SevenNet-l3i5 (machine-learned potential) gives Hg2SeTe (space group R3m) a unit cell volume (hexagonal axes, 12 atoms) of 407.5 Å³ and a volume per atom of 33.96 Å³.
rev-vdW-DF2 gives CdSnI4 (space group C2/m) a unit cell volume of 461.2 Å³ and a number of formula units Z of 2.
r2SCAN gives Ta2Mo5 (space group I4/mmm) a unit-cell volume of 227.1 Å³, a number of atoms in the cell of 14 and a volume per atom of 16.22 Å³.
PBEsol gives CsGaSeTe (space group Pmm2) a conventional cell volume (Z = 1) of 152.8 Å³ and a volume per atom of 38.20 Å³.
r2SCAN+D3(BJ)-ATM gives Ba2TlTaO6 (space group Fm-3m) a cell volume (40 atoms) of 595.5 Å³.
r2SCAN gives Mg2TaN3 (space group Cmc21) a cell volume of 316.3 Å³, a number of atoms in the cell of 24 and a volume per atom of 13.18 Å³.
AM05 predicts that germanium(IV) sulfide (GeS2) (space group P41212) has a cell volume V of 289.9 Å³ and a number of atoms in the cell of 12.
MACE-MPA-0 (machine-learned potential) predicts that Cd2Bi2S4IBr (space group Cm) has a unit cell volume of 550.8 Å³ and a number of formula units Z of 2.